| Compound | Symmetry | Method | Result |
|---|---|---|---|
| IrCuBr6 | C2/m | rev-vdW-DF2 | unit-cell volume 415.9 Å³; number of atoms in the cell 16 |
| VAsP | C2/m | r2SCAN | unit cell volume 179.6 Å³; number of formula units Z 4 |
| Cs3RbAu6S5 | P31m | r2SCAN+rVV10 | conventional cell volume (15 atoms) 464.4 Å³; volume per atom 30.96 Å³ |
| ordered Si0.5Sn0.5 | P-6m2 | LDA | volume of the conventional unit cell 103.2 Å³; number of atoms in the cell 4 |
| GaBP2 | P-4m2 | MACE-MPA-0 (machine-learned potential) | volume of the unit cell 62.31 Å³; number of formula units Z 1 |
| Nb2AsP | Imm2 | PBEsol | unit cell volume 130.7 Å³; number of formula units Z 2; volume per atom 16.33 Å³ |
| MgLaAsO | P4/nmm | PBEsol | unit cell volume 158.5 Å³; number of atoms in the cell 8 |
| Na3B7O12 | I-43d | r2SCAN | conventional cell volume (Z = 4) 980.3 Å³; volume per atom 11.14 Å³ |
| CsCaHCl2 | P4/mmm | PBEsol | unit cell volume (Z = 1) 132.5 Å³ |
| Cu4MgSr | F-43m | r2SCAN | cell volume 397.0 Å³; number of atoms in the cell 24; volume per atom 16.54 Å³ |
| TiMoPtAl5 | Pmm2 | HSE06 | volume of the unit cell 120.5 Å³; number of atoms in the cell 8; volume per atom 15.07 Å³ |
| VNiO3 | P-1 | r2SCAN+U | unit cell volume 98.20 Å³; number of formula units Z 2 |
| Ca6As3Br2Cl | P31m | r2SCAN | conventional cell volume (Z = 1) 374.6 Å³ |
| NbFe2Sb | P4/mmm | r2SCAN+rVV10 | unit cell volume (4 atoms) 62.68 Å³; volume per atom 15.67 Å³ |
| Al4Co5Cr | P4/mmm | MACE-MPA-0 (machine-learned potential) | cell volume 115.7 Å³; number of formula units Z 1; volume per atom 11.57 Å³ |
| SrNiSi | P4/nmm | PBEsol | unit-cell volume (Z = 2) 134.6 Å³ |
| Pd4DyP2 | P4_2/mnm | r2SCAN | unit cell volume 222.6 Å³; number of atoms in the cell 14 |
| YRu2BP | Cmcm | HISS | volume of the unit cell (Z = 4) 291.8 Å³ |
| ZrTiSi4 | C2/m | r2SCAN | cell volume (12 atoms) 183.0 Å³ |
| Ga5VTi4 | P4/mmm | r2SCAN | unit cell volume (Z = 1) 150.6 Å³ |
| AlAuSe2 | I-42d | PET-OMAD-S (machine-learned potential) | cell volume 382.1 Å³; number of formula units Z 4 |
| Cd2Rb2CsCl7 | I4/mmm | r2SCAN+rVV10 | unit-cell volume 714.5 Å³; number of atoms in the cell 24 |
| RbNaMgO2 | C2/c | PBEsol | conventional cell volume (20 atoms) 316.8 Å³; volume per atom 15.84 Å³ |
| Mo4ZrHfO16 | Pm | PBEsol | volume of the conventional unit cell 393.2 Å³; number of formula units Z 1; volume per atom 17.87 Å³ |